First-principles data

Mg3SnPb2As3Sb3 (Cm), on the lattice of Cd3SnPb2As3Sb3 by DFT (PBEsol) → incompressibility 35 GPa
Sc2HfZn6 (P6/mmm) by r2SCAN meta-GGA → incompressibility 97 GPa
Ti2PtPdIn2 (P-6m2) by DFT (PBEsol) → incompressibility 150 GPa
BaMn2C2 (I4/mmm) by r2SCAN meta-GGA → incompressibility 88 GPa
Zr4GaZnC2 (P-6m2) by PET-OMAD-S (machine-learned potential) → incompressibility 113 GPa
Tl2AlF5 (P4/mmm) by r2SCAN meta-GGA → incompressibility 34 GPa
WPd6Al (P4/mmm) by r2SCAN meta-GGA → incompressibility 207 GPa
Cu4C4N4TeSeS2 (Cm) by MACE-MPA-0 (machine-learned potential) → incompressibility 36 GPa
La2RuTe (R-3m) by DFT (PBEsol) → incompressibility 64 GPa
Ca2Pt3 (Cmce) by r2SCAN meta-GGA → incompressibility 101 GPa
CaTaPd6 (P4/mmm) by r2SCAN meta-GGA → incompressibility 149 GPa
hcp metallic lead by r2SCAN meta-GGA → incompressibility 44 GPa; vs lab value: bulk modulus 46.63 GPa (hcp, high-pressure phase, extrapolated to zero pressure, diamond anvil XRD)